Calculated properties

crystal, symmetry, theory, remark, result
rock-salt BaO, "Fm3̄m, cubic", HSE06+D3, -, cell volume V (8 atoms) 167.2 Å³
NbSn2, P6222, r2SCAN meta-GGA, -, unit cell volume 186.3 Å³; number of formula units Z 3
NiCoPtSi₆, "Imm2, orthorhombic", PET-OMat-S (machine-learned potential), -, unit cell volume 252.6 Å³; number of formula units Z 2
TiSi3C4, P-4m2, PET-OMat-S (machine-learned potential), -, volume of the conventional unit cell (8 atoms) 89.55 Å³; volume per atom 11.19 Å³
Sb₃AsSeS₂, "Cm, monoclinic", optB88-vdW, -, cell volume 415.5 Å³; number of formula units Z 2
AgAuPtPd₂La, "Cm, monoclinic", DFT (PBEsol), -, unit-cell volume (Z = 2) 220.3 Å³
AlH₂Br, "C2/m, monoclinic", PET-OMAD-S+D3(BJ) (machine-learned potential), doubtful: it relaxed to a cell whose proportions differ from the given one's by over 8%, cell volume V 289.6 Å³; number of atoms in the cell 16; volume per atom 18.10 Å³
Ag₃Pt, "Pm3̄m, cubic", DFT (PBEsol), -, unit cell volume (4 atoms) 64.42 Å³
perovskite MgKF₃, -, HSE06 hybrid DFT, -, conventional cell volume (Z = 1) 64.30 Å³
MnMoV₄, "P4/mmm, tetragonal", r2SCAN+rVV10, -, cell volume V (6 atoms) 79.38 Å³
Ni₄HfS₄, "I4̄2m, tetragonal", r2SCAN+rVV10, -, cell volume V (Z = 2) 292.1 Å³
GaIn₈Pd₃, "Pm3̄m, cubic", r2SCAN meta-GGA, -, unit-cell volume (Z = 1) 267.7 Å³
TaNb2W, P2/m, r2SCAN meta-GGA, -, unit cell volume 69.48 Å³; number of formula units Z 1
TaTiN2, Imm2, DFT (PBE), -, cell volume (Z = 2) 83.19 Å³; volume per atom 10.40 Å³
Zn₂TeSe, "I4̄2d, tetragonal", r2SCAN+rVV10, -, unit-cell volume 402.2 Å³; number of formula units Z 4
La₄S₂TeSeH₄, "C2/m, monoclinic", HSE06 hybrid DFT, -, cell volume (Z = 2) 468.1 Å³